{"compound": "V5CN4", "space_group": "#166", "method": "r²SCAN", "cell volume (hexagonal axes, Z = 3) [Å³]": 260.5}
{"compound": "TaIr5", "space_group": "#12", "method": "HSE", "cell volume (12 atoms) [Å³]": 174.1, "volume per atom [Å³]": 14.51}
{"compound": "W2IrPt", "space_group": "#123", "method": "PET-OMat-S (machine-learned potential)", "cell volume [Å³]": 61.52, "number of formula units Z": 1}
{"compound": "HfZrN", "space_group": "#31", "method": "GGA-PBEsol", "cell volume [Å³]": 92.33, "number of formula units Z": 2}
{"compound": "La2Ag4Zn3", "space_group": "Fmmm", "method": "r²SCAN", "cell volume [Å³]": 737.6, "number of formula units Z": 4}
{"compound": "Ta3W8N18", "space_group": "#38", "method": "GGA-PBEsol", "cell volume [Å³]": 617.1, "number of atoms in the cell": 58, "volume per atom [Å³]": 10.64}
{"compound": "SrAuSe2", "space_group": "#12", "method": "HSE", "cell volume (Z = 4) [Å³]": 449.5}
{"compound": "AlInP2", "space_group": "Pmn21", "method": "LAK", "cell volume (8 atoms) [Å³]": 188.3}
{"compound": "CoNiSi4", "space_group": "R-3m", "method": "GGA-PBEsol", "cell volume (hexagonal axes) [Å³]": 455.9, "number of atoms in the cell": 36}
{"compound": "Ge4SSe2Te", "space_group": "R3m", "method": "GGA-PBEsol", "remark": "doubtful: it relaxed to a cell whose proportions differ from the given one's by over 8%", "cell volume (hexagonal axes) [Å³]": 533.3, "number of formula units Z": 3}
{"compound": "Mg2NF", "space_group": "#227", "method": "r²SCAN", "cell volume (Z = 16) [Å³]": 700.3, "volume per atom [Å³]": 10.94}
{"compound": "GaAl3PSbAs2", "space_group": "#38", "method": "SevenNet-0+D3(BJ) (machine-learned potential)", "cell volume (16 atoms) [Å³]": 371.5, "volume per atom [Å³]": 23.22}
{"compound": "Sc2GaAlO6", "space_group": "Cm", "method": "MACE-MPA-0 (machine-learned potential)", "cell volume [Å³]": 226.4, "number of formula units Z": 2}
{"compound": "Nd3Os4Ge13", "space_group": "#223", "method": "r²SCAN", "cell volume [Å³]": 759.6, "number of formula units Z": 2}
{"compound": "B4NPSb2", "space_group": "#160", "method": "MACE-MPA-0 (machine-learned potential)", "cell volume (hexagonal axes, Z = 3) [Å³]": 323.7, "volume per atom [Å³]": 13.49}
{"compound": "LiGaSTe", "space_group": "#9", "method": "GGA-PBEsol", "cell volume [Å³]": 386.3, "number of atoms in the cell": 16}
{"compound": "Na2H2OS", "space_group": "#6", "method": "DFT-LDA", "cell volume (6 atoms) [Å³]": 77.65}
{"compound": "K2Li2Ge", "space_group": "#164", "method": "r²SCAN", "cell volume (Z = 1) [Å³]": 181.8}
{"compound": "HfZr2S6", "space_group": "#164", "method": "GGA-PBEsol", "cell volume (9 atoms) [Å³]": 165.3, "volume per atom [Å³]": 18.37}
{"compound": "BaNi2B2O6", "space_group": "#140", "method": "PBE+U", "cell volume (44 atoms) [Å³]": 621.3}
{"compound": "Rb7Al6Si6", "space_group": "Fmmm", "method": "GGA-PBEsol", "cell volume [Å³]": 3056, "number of formula units Z": 4}
{"compound": "AuAgCu2", "space_group": "#123", "method": "OFR2", "cell volume [Å³]": 56.64, "number of formula units Z": 1}
{"compound": "zinc-blende HgTe", "method": "Stillinger-Weber (force field)", "cell volume [Å³]": 269.6, "number of formula units Z": 4}
{"compound": "Sc4TaCd5", "space_group": "P4/mmm", "method": "GGA-PBEsol", "cell volume (10 atoms) [Å³]": 204.4}